Simulation summary

At the DFT (PBEsol) level, orthorhombic MoN3Y [Ama2, orthorhombic] ((010) in-plane biaxial strain of -1.5%) shows a low-frequency dielectric constant of 23.7.

At the DFT (PBEsol) level, gamma-GeMg2O4 shows a low-frequency dielectric constant of 8.6.